Computed values

r2SCAN meta-GGA gives orthorhombic Sc4GaSbN [Cmcm, No. 63] a cell volume of 544.3 Å³ and a number of formula units Z of 4.